Calculated properties

With PBE+D3, we obtain for InS in Fm-3m a unit cell volume of 178.3 Å³ and a number of atoms in the cell of 8.
Calculations on CaLa3Co3C3 in Imm2 with r2SCAN meta-GGA yield a unit cell volume of 409.2 Å³ and a number of formula units Z of 2.
Calculations on TaRuAl in P-62m with SevenNet-0 (machine-learned potential) yield a unit cell volume (Z = 3) of 142.4 Å³ and a volume per atom of 15.82 Å³.
With r2SCAN meta-GGA, we obtain for Pd3Pb2Se2 in R-3m a unit cell volume (hexagonal axes, Z = 3) of 456.3 Å³.